Calculations on 2H-Si0.5Ge0.5 with DFT-PBEsol yield a harmonic mean of the directional hole effective masses of 0.171 m0, a modulus of rigidity (Hill average) of 57.14 GPa, a VRH-averaged elastic modulus E of 138.9 GPa, a C11 of 167.2 GPa and a C12 of 45.04 GPa.